C13H11CdCl2NO5 [P21] by r2SCAN+rVV10 shifted to the HSE06 gap -> refractive index extrapolated to infinite wavelength 1.79, electronic part of the relative permittivity (εel) 3.22, refractive index at a wavelength of 589 nm 1.84, static electronic birefringence 0.197, birefringence at 589 nm 0.236, νd 21
Ca4In3 [R-3] by PBEsol -> average DOS within approximately ±0.4 eV of the Fermi level 0.542 states/eV per atom
Hg0.114Mg0.886Te [F-43m], random alloy by HSE06 -> theoretical band-gap energy 2.64 eV
Al4C2SeS [P3m1] by G0W0 with the Bethe-Salpeter equation (from r2SCAN) (remark: estimated for the indirect exciton, with the direct one at 4.20 eV) -> theoretical optical energy gap from BSE on top of G0W0 3.56 eV
tungsten difluoride dioxide [Cmcm], at 600 kelvin by r2SCAN+rVV10 -> phonon thermal conductivity (κph) 3.6 W m⁻¹ K⁻¹, lattice thermal conductivity κ_pure of isotopically pure material 3.6 W m⁻¹ K⁻¹, lattice contribution to the thermal conductivity with 100 nm grains 3.3 W m⁻¹ K⁻¹, lattice thermal diffusivity (D_lat) 1.2 mm²/s, CV per unit volume 3.03 MJ/(m³ K), anharmonic phonon linewidth as a percentage of phonon frequency (weighted by heat capacity) 4.9
Mg4Ag2Au4InHg [P2/m] by GAM -> average DOS within approximately ±0.4 eV of the Fermi level 0.269 states/eV per atom, excess enthalpy over a mechanical mixture of P2/m Mg4Ag6InHg and P2/m Mg4Au6InHg -19.35 meV per atom
Ag4BrCl3 [Amm2] by mBEEF -> formation enthalpy -0.60 eV/atom
LaPd2Au2Zn [Cmmm] by r2SCAN -> CIELAB lightness L* 78, a* 0.00, CIELAB b* (+ yellow, − blue) 3, C* 3
Ca2Pd4As3 [I-4m2] by r2SCAN -> formation enthalpy -0.86 eV/atom
ScTaGe [I4/mmm] by r2SCAN -> (ρλ)_max (worst transport axis) 35.3 ×10⁻¹⁶ Ω m²
TiRu6Si5 [Cmmm] by r2SCAN -> average QTAIM charge of Ti 1.47 e, average QTAIM charge of Ru -0.82 e, average QTAIM charge of Si 0.69 e
cubic niobium nitride (100) on top of yttrium fluoride (010) by r2SCAN+rVV10 with HSE06 band edges (remark: this method failed a lab check: a barrier's change between two metals on one substrate) -> φBn 2.64 eV, φBp 7.67 eV
NiCu5 [Cm] by r2SCAN -> absorptive part of the interband relative permittivity at 3 eV 9.2, absorptive part of the interband relative permittivity at 5 eV 5.8
La3Au4Ga7 [C2/m] by r2SCAN -> formation enthalpy -0.70 eV/atom
(11-20) Fe5Ge surface [P-3m1] by r2SCAN -> WF 4.70 eV
GeAs2O4 [P21/c], O vacancy, 4e site at (0.46, 0.11, 0.75), most favorable growth conditions for the defect by r2SCAN with HSE06 band edges (remark: further charges may be stable) -> formation energy ΔEf with the Fermi level at the center of the bandgap 0.98 eV
P63/mmc Co(0001) on F-43m ZnS(111)B, fit 2 by r2SCAN+rVV10 (remark: this method failed a lab check: work of separation) -> work of interfacial separation 1.96 J/m²
InGaAs2 [P3m1] by PBEsol -> lowest optical phonon frequency at Γ (imaginary shown as negative) 42.76 1/cm
Ac3Al5SnO14 [P321] by r2SCAN -> CBM effective mass 0.41 m_0
AuSnTe [P213] by r2SCAN+rVV10 -> gold 5d density of states at the Fermi energy per eV per gold atom 0.17, tin 5s density of states at the Fermi energy per eV per tin atom 0.13, tin 5p density of states at the Fermi energy per eV per tin atom 0.19, tellurium 5s density of states at the Fermi energy per eV per tellurium atom 0.021, tellurium 5p density of states at the Fermi energy per eV per tellurium atom 0.49
CuPtAsS2 [Cmc21], hole-type charge carriers by r2SCAN + SOC (remark: The undoped crystal's own electrons and holes change the coefficient by 10 μV/K or more up to 10²⁰ per cm³ at 300 K, up to 10²⁰ at 600 K and up to 10²¹ at 900 K, and the second set's often at heavier doping and lower temperature too. Those values, of which some even have their sign reversed, hang on the overlap, and on giving electrons and holes the same relaxation time. r2SCAN can close a real gap. HSE06 gives these bands a gap of 0.43 eV) -> absolute Seebeck coefficient S(T = 300 K) at doping level N = 1e+18 cm⁻³ -28 uV/K, absolute Seebeck coefficient S(T = 300 K) at doping level N = 1e+19 cm⁻³ -21 uV/K, absolute Seebeck coefficient S(T = 300 K) at doping level N = 1e+20 cm⁻³ 40 uV/K, absolute Seebeck coefficient S(T = 300 K) at doping level N = 1e+21 cm⁻³ 34 uV/K
film of nickel germanide (001) on Zr3GeO8(001) by r2SCAN+rVV10 -> smallest cross-interface atomic separation 1.90 Å, interface dipole Δ -0.05 eV
V4InC3 [P63/mmc] by r2SCAN -> modulus of rigidity 157 GPa, Young's modulus (Y) 381 GPa, transverse contraction ratio 0.21, crystal density 6.70 g/cm³, bulk modulus B 219 GPa, universal anisotropy 0.04
TiPd3Al [Cmcm] by r2SCAN -> unscreened Drude plasma energy 4.15 eV, smallest principal value of unscreened ħω_p 1.95 eV, lowest plasmon energy 12.77 eV, αs (opaque sample) 44 %, luminous transmittance T_lum for a 10 nm thin film 27 %, spectral width of the hyperbolic regime 0.15 eV